{"formula": "tetragonal Mn2SiSe4", "sg": "I-42m", "xc": "PET-OMat-S (machine-learned potential)", "remark": "doubtful: it relaxed to a cell whose proportions differ from the given one's by over 8%", "volume of the unit cell (14 atoms) [Å³]": 375.1}